Simulation summary

Compound & Symmetry & Functional & Result \\
\hline
PdCrO$_{3}$ & #15 & PBE+U & cell volume V 682.2 Å³; number of atoms in the cell 60; volume per atom 11.37 Å³ \\
LiCl (lithium chloride) & #194 & r²SCAN+D3(BJ)-ATM & volume of the unit cell 76.81 Å³; number of atoms in the cell 4 \\
SrCa2Zn & P4/mmm & r2SCAN meta-GGA & cell volume V 144.2 Å³; number of formula units Z 1 \\
hafnium tin carbide MAX phase & - & r2SCAN meta-GGA & unit-cell volume (8 atoms) 138.1 Å³ \\
Pb$_{2}$ZrNbO$_{6}$ & #123 & DFT (PBEsol) & unit cell volume (Z = 1) 137.1 Å³; volume per atom 13.71 Å³ \\
Mg$_{3}$Pb & #221 & r2SCAN meta-GGA & conventional cell volume (4 atoms) 92.80 Å³ \\
Te4Bi3AsSe2 & Cm & r²SCAN+D3(BJ) & unit cell volume 630.7 Å³; number of formula units Z 2; volume per atom 31.54 Å³ \\
Rh$_{9}$Te$_{16}$ & #10 & r²SCAN+rVV10 & volume of the unit cell 586.8 Å³; number of formula units Z 1 \\
Ti3Al & P63/mmc & TPSS & unit cell volume 130.4 Å³; number of atoms in the cell 8; volume per atom 16.30 Å³ \\
LiZnPTe2Se2 & C2 & rev-vdW-DF2 & unit-cell volume 393.3 Å³; number of formula units Z 2; volume per atom 28.09 Å³ \\
TaNiB4 & Cmmm & r2SCAN meta-GGA & unit cell volume (24 atoms) 200.9 Å³ \\
Y$_{3}$Ru$_{2}$Pt & #123 & r²SCAN+rVV10 & unit cell volume 118.5 Å³; number of atoms in the cell 6; volume per atom 19.75 Å³ \\